1. triclinic Mo1 O6 W1 (P$\bar{1}$, No. 2): r2SCAN+rVV10 unit-cell volume (16 atoms) 196.2 Å³
2. monoclinic Ca2 Mg1 O8 P2 (P2$_{1}$/c, No. 14): r2SCAN meta-GGA volume of the conventional unit cell 631.8 Å³, number of atoms in the cell 52
3. rhombohedral C1 Hf7 N6 (R$\bar{3}$m, No. 166): r2SCAN meta-GGA volume of the unit cell (hexagonal axes, Z = 3) 488.1 Å³
4. orthorhombic Ti1 W1 (Cmmm, No. 65): DFT (PBE) conventional cell volume 64.71 Å³, number of formula units Z 2
5. Sr3MgAg2 (P4/mmm): r2SCAN meta-GGA unit cell volume 191.8 Å³, number of formula units Z 1
6. rhombohedral Mg1 O4 Zn3 (R3m, No. 160): DFT (PBEsol) unit cell volume (hexagonal axes) 283.1 Å³, number of atoms in the cell 24
7. monoclinic Co1 Li3 Ni4 O8 (C2/m, No. 12): r2SCAN meta-GGA volume of the unit cell 270.1 Å³, number of atoms in the cell 32
8. tetragonal Hg4 S3 Se1 (I4/mmm, No. 139): AM05 unit cell volume 338.6 Å³, number of formula units Z 2
9. tetragonal Ba2 Cu1 Pt3 Sb4 (P$\bar{4}$m2, No. 115): r2SCAN meta-GGA cell volume V (Z = 1) 242.1 Å³
10. AgAuSn (F-43m): r2SCAN meta-GGA cell volume V (Z = 4) 268.1 Å³
11. cubic BaZrO$_{3}$ (Pm$\bar{3}$m, No. 221): DFT-LDA unit cell volume 72.04 Å³, number of formula units Z 1
12. MgCu2-type LuAl$_{2}$: LAK unit cell volume 463.4 Å³, number of formula units Z 8, volume per atom 19.31 Å³
13. tetragonal B1 Mg3 N3 (P4/mmm, No. 123): HSE06 hybrid DFT unit cell volume (Z = 1) 74.36 Å³
14. monoclinic Ni1 Pt1 Si2 (P2$_{1}$/m, No. 11): SevenNet-0 (machine-learned potential) unit cell volume (Z = 2) 110.9 Å³
15. double perovskite Ba$_{2}$ZnMoO$_{6}$: r2SCAN meta-GGA volume of the conventional unit cell (Z = 4) 533.6 Å³, volume per atom 13.34 Å³
16. KCrCl3 (P2/m): r2SCAN+rVV10 unit-cell volume 301.3 Å³, number of atoms in the cell 10
17. monoclinic Au3 Cs3 I3 K1 Rb2 (Cm, No. 8): r2SCAN+D3(BJ) unit cell volume 1133 Å³, number of atoms in the cell 24
18. orthorhombic Ca1 Nb2 O6 Pb1 (Amm2, No. 38): MACE-MPA-0 (machine-learned potential) unit cell volume (20 atoms) 267.6 Å³, volume per atom 13.38 Å³
19. cubic Al1 Pt1 V1 (F$\bar{4}$3m, No. 216): HSE12 volume of the unit cell (Z = 4) 197.2 Å³
20. orthorhombic Ag4 Al1 Zn2 (Cmmm, No. 65): r2SCAN meta-GGA volume of the conventional unit cell (Z = 2) 237.1 Å³, volume per atom 16.93 Å³
21. NaTiNCl (R3m): revPBE volume of the unit cell (hexagonal axes) 188.2 Å³, number of formula units Z 3
22. monoclinic Bi1 Sc1 Se3 (P2$_{1}$/m, No. 11): mBEEF unit cell volume (Z = 2) 290.1 Å³
23. trigonal Ca2 Pb1 S3 (P$\bar{3}$m1, No. 164): PET-MAD-S 1.6 (machine-learned potential) cell volume (Z = 1) 146.9 Å³
24. tetragonal AgInSe$_{2}$: LAK volume of the unit cell 476.8 Å³, number of formula units Z 4
25. Ba3Ru2O9 (R-3c): r2SCAN meta-GGA unit-cell volume (hexagonal axes) 1206 Å³, number of atoms in the cell 84, volume per atom 14.36 Å³
26. AlB2-type TiB$_{2}$: PET-OMat (a learned potential that was trained on PBE), at its own relaxed structure and not DFT's volume of the conventional unit cell 25.71 Å³, number of formula units Z 1
27. monoclinic Ni3 O6 Pd1 Rb2 (C2/m, No. 12): PBE+U unit cell volume (24 atoms) 414.7 Å³
28. trigonal Hg2 Pb1 Se2 Te1 (P3m1, No. 156): DFT (PBEsol) unit cell volume 155.8 Å³, number of formula units Z 1
29. monoclinic O48 Ti19 Zn10 (P2/m, No. 10): HSE06 hybrid DFT unit-cell volume 883.2 Å³, number of formula units Z 1
30. In7GaPSb7 (Cm): r2SCAN meta-GGA cell volume 1058 Å³, number of atoms in the cell 32
31. Hf2CoNiSi2Ge2 (Pm): DFT (PBEsol) unit cell volume (Z = 1) 116.0 Å³, volume per atom 14.50 Å³
32. ZrTi5Sn3 (P63/mcm): r2SCAN meta-GGA volume of the conventional unit cell (Z = 2) 340.6 Å³, volume per atom 18.92 Å³